Calculated properties

We ran r²SCAN+U on PdNiO₃ (R3̄) and found that its molar heat capacity at constant volume at 50 K is 8.0 J/(mol K), its molar heat capacity at constant volume at 100 K is 30.0 J/(mol K), its molar heat capacity at constant volume at 200 K is 69.5 J/(mol K), its molar heat capacity at constant volume at 298 K is 92.0 J/(mol K), its molar heat capacity at constant volume at 600 K is 115.0 J/(mol K) and its molar heat capacity at constant volume at 1000 K is 121.0 J/(mol K). When Y₂TeS₂ (Immm) is calculated with r²SCAN+rVV10, the molar heat capacity at constant volume at 50 K is 38.5 J/(mol K), the molar heat capacity at constant volume at 100 K is 77.5 J/(mol K), the molar heat capacity at constant volume at 200 K is 108.0 J/(mol K), the molar heat capacity at constant volume at 298 K is 116.5 J/(mol K), the molar heat capacity at constant volume at 600 K is 122.5 J/(mol K) and the molar heat capacity at constant volume at 1000 K is 124.0 J/(mol K).